DFT-HSE06 predicts that Y3Sc2In2N7 (I4/mmm) has a unit cell volume of 367.5 Å³ and a number of formula units Z of 2.

PBEsol+D3 gives AlN (P63/mmc) a volume of the conventional unit cell (Z = 2) of 33.79 Å³.

DFT-r2SCAN predicts that SrVF7 (P21/m) has a volume of the unit cell of 220.5 Å³, a number of formula units Z of 2 and a volume per atom of 12.25 Å³.

DFT-r2SCAN gives BaCdSiS4 (Ama2) a unit cell volume of 735.8 Å³ and a number of formula units Z of 4.

DFT-PBEsol gives Li3N (P6/mmm) a unit-cell volume (4 atoms) of 43.32 Å³ and a volume per atom of 10.83 Å³.

DFT-PBEsol gives Hf6PtAl2 (P-62m) a cell volume V (9 atoms) of 177.2 Å³.

PBE+U predicts that InCoF4 (P21/c) has a unit cell volume (Z = 4) of 343.0 Å³ and a volume per atom of 14.29 Å³.

DFT-PBE predicts that CuGaSSe (P3m1) has a volume of the unit cell of 86.09 Å³ and a number of formula units Z of 1.

DFT-HSE06 predicts that c-Zr3N4 has a unit cell volume of 305.9 Å³ and a number of formula units Z of 4.

MACE-MPA-0 (machine-learned potential) gives BaCo2AsPO8 (R3) a cell volume (hexagonal axes, 39 atoms) of 522.3 Å³.

DFT-r2SCAN gives HoNiSi2 (Cmcm) a cell volume of 254.2 Å³ and a number of atoms in the cell of 16.

MACE-MPA-0 (machine-learned potential) predicts that NaSr2O6Cl (Fm-3m) has a volume of the conventional unit cell (40 atoms) of 486.3 Å³ and a volume per atom of 12.16 Å³.

DFT-r2SCAN predicts that SrCuF4 (Cmcm) has a cell volume (24 atoms) of 324.2 Å³ and a volume per atom of 13.51 Å³.

DFT-PBEsol predicts that La2MnGaO6 (R-3) has a unit-cell volume (hexagonal axes, 30 atoms) of 351.6 Å³.

PET-OMat-S (machine-learned potential) gives MnCoBi3 (Cmmm) a volume of the unit cell (20 atoms) of 486.0 Å³.

DFT-HSE06 predicts that TaIr2In (Fm-3m) has a cell volume of 263.3 Å³ and a number of atoms in the cell of 16.